crystal; space group; system; theory; remark; result
amorphous Fe60Ti19B14Si7; -; -; r2SCAN; a learned potential made the glass; mass density ρ_m 6.51 g/cm³
HfTa5; Cmmm; -; r2SCAN; -; "L* value 72; color coordinate a* 14; CIELAB yellow-blue coordinate b* 7; CIELAB chroma 16"
Sr2ZnP2; Cmc21; Sr monovacancy, 4a position with (x, y, z) = (0, 0.03, 0); r²SCAN+rVV10 with HSE06 band edges; -; FWHM at room temperature of the luminescence from electron capture by a centre of charge +2 0.28 eV
BaHgPdF6; C2; -; r²SCAN + spin-orbit coupling; -; bandgap (r2SCAN, SOC included) 2.14 eV
junction between Ge0.28125Si0.71875 and Ge0.40625Si0.59375 on a (110) Ge substrate; -; -; HSE06 + spin-orbit coupling; -; "E_c(Ge0.40625Si0.59375) - E_c(Ge0.28125Si0.71875) 0.079 eV; E_v(Ge0.28125Si0.71875) - E_v(Ge0.40625Si0.59375) -0.057 eV; computed band gap E_g of Ge0.28125Si0.71875 0.848 eV; computed band gap E_g of Ge0.40625Si0.59375 0.870 eV"
PaI5Br; Imm2; -; r²SCAN+rVV10; -; total DOS at the Fermi energy calculated with SOC 0.13 per eV per atom
CaF2; Fm-3m; vacancy of Ca next to interstitial F; HSE06; v_Ca–F_i(-3) may not be converged; total magnetic moment in charge state -3 0 μB
Sc2ZrZn5; I4/mmm; -; r2SCAN; -; "optical dielectric constant (real part, 633 nm) 1.5; absorptive part ε_2 of the complex permittivity for 633 nm light 21"